Calculations on V2AuSn [I4/mmm] with r2SCAN yield a Fermi-level density of states g(E_F) in the presence of SOC of 0.43 per eV per atom.
Calculations on Al1 C1 Ta3 [Cmcm, #63] with r2SCAN yield a Fermi-level density of states g(E_F) in the presence of SOC of 0.31 per eV per atom and a binding energy per atom relative to free atoms (SOC included) of 7.28 eV per atom.
With r2SCAN, we obtain for Au1 C3 Ta4 [P6_3/mmc, #194] a Fermi-level density of states g(E_F) in the presence of SOC of 0.43 per eV per atom.
Calculations on Ge2 Ir1 Pt1 [Pmn2_1, #31] with r2SCAN yield a Fermi-level density of states g(E_F) in the presence of SOC of 0.15 per eV per atom.
Calculations on Al5 Ir6 Mn1 [Cmmm, #65] with r2SCAN yield a Fermi-level density of states g(E_F) in the presence of SOC of 0.14 per eV per atom and a binding energy per atom relative to free atoms (SOC included) of 5.89 eV per atom.
With r2SCAN, we obtain for Ag2 Au6 Sb1 [Cmmm, #65] a Fermi-level density of states g(E_F) in the presence of SOC of 0.32 per eV per atom.
Calculations on Ge3 La2 Ni4 Sb1 [P4mm, #99] with r2SCAN yield a Fermi-level density of states g(E_F) in the presence of SOC of 0.68 per eV per atom.
With r2SCAN, we obtain for Al1 Ca1 Ir1 [Pnma, #62] a Fermi-level density of states g(E_F) in the presence of SOC of 0.43 per eV per atom and a binding energy per atom relative to free atoms (SOC included) of 4.72 eV per atom.